Calculated properties

tetragonal Au2AgZn in #123 / DFT-LDA (remark: doubtful: it includes the strain energy of another functional's geometry) / enthalpy of formation -0.14 eV/atom
triclinic Hf4TiSn3O16 in #1 / r2SCAN meta-GGA / net spin moment 0.00 μB/atom
triclinic LiBSe3 in #2 / r2SCAN meta-GGA / distance to the convex hull 54 meV per atom / energy of cohesion 3.57 eV/atom / theoretical density 3.60 g/cm3
orthorhombic GdPS in #62 / r2SCAN meta-GGA / splitting between the top valence band and the next same-spin band 0.00 eV
cubic Cs2NaHgF6 in #225 / r2SCAN meta-GGA (remark: has imaginary modes) / most imaginary phonon frequency -140 cm^-1
monoclinic SnGe in #12, (010) plane strained biaxially by -2.4% / r2SCAN meta-GGA / atomic volume 22.3 A^3/atom
trigonal NiAuIn2 in #164 / RPBE (remark: on (10−10)) / EDL capacitance calculated with the RPBE functional 18.6 μF/cm² / DFT-RPBE potential of zero charge (pzc) -0.91 V
NiAs-type PtSn in P63/mmc / DFT (PBEsol) / theoretical density 13.01 g/cm3 / D(E_F) 0.36 per eV per atom [measured: density = 13.18 g/cm³ (niggliite, nickeline group)]
monoclinic SrY5Bi6 in #12 / r2SCAN+rVV10 / D(E_F) with spin-orbit interaction 0.23 per eV per atom
tetragonal Hg2SnS2Te in #139, at a pressure of 1.5 GPa / LAK / theoretical energy gap 0.00 eV
amorphous HfO2-Al2O3 (molar ratio 76.5:23.5) / r2SCAN+rVV10 (remark: a learned potential made the glass) / mass per unit volume 7.56 g/cm3
beta-gallium(III) oxide, Ti–N defect pair (Ti_Ga–N_O) / r2SCAN meta-GGA (remark: N_O–Ti_Ga(+4) may not be converged) / binding energy E_b for (N_O–Ti_Ga)^{4+} from N_O^{3+} + Ti_Ga^{+} (> 0 is attractive) -1.53 eV